Computed values

When Co<sub>3</sub>NiSe<sub>8</sub> in C2/m is calculated with r2SCAN+rVV10, the average Ni Bader charge is 0.46 e, the average Co Bader charge is 0.52 e and the average Se Bader charge is -0.25 e.
When C<sub>20</sub>H<sub>14</sub>N<sub>4</sub> in P-1 (at 6 GPa) is calculated with vdW-DF2, the calculated minimum direct band gap is 1.840 eV.
When CoAc<sub>2</sub>TlO<sub>6</sub> in P4mm is calculated with r2SCAN+U, the nearest-neighbour Co–O distance is 1.79 Å, the nearest-neighbour Tl–O distance is 2.14 Å and the nearest-neighbour Ac–O distance is 2.50 Å.
When Mg6CoMnO8 in P4/mmm (at 600 K) is calculated with r2SCAN+U, the third-order force as a percentage of the second-order force for classical thermal displacements is 20 and the 4ph percentage of the scattering rate of heat-carrying modes is 11.
We ran r2SCAN on Au<sub>2</sub>IrLa<sub>5</sub>N in Cmc2<sub>1</sub> and found that its La 5d orbital occupancy per atom is 2.0, its normalized first moment of the occupied La 5d projected density of states about E<sub>F</sub> is -2.32 eV, its La 4f orbital occupancy per atom is 0.2, its normalized first moment of the occupied La 4f projected density of states about E<sub>F</sub> is -2.37 eV, its Ir 5d orbital occupancy per atom is 8.0 and its normalized first moment of the occupied Ir 5d projected density of states about E<sub>F</sub> is -2.90 eV.
We ran r2SCAN+SOC on PtRhFeW in I-4m2 and found that its orbital moment of Fe for c-axis magnetisation is 0.089 μB, its orbital moment of Pt for c-axis magnetisation is 0.009 μB and its Fe orbital moment for magnetization along the a axis is 0.068 μB.
We ran WC on hafnium germanate in Cmmm (at 5 GPa) and found that its calculated minimum direct band gap is 1.710 eV.
When TiMo<sub>2</sub>S<sub>3</sub>Se<sub>3</sub> in P3m1 (on the lattice of Hf2TiS3Se3) is calculated with rVV10, the mean nearest-neighbour (NN) spacing is 2.546 Å and the mean Mo-site bond distance (CN = 6) is 2.580 Å.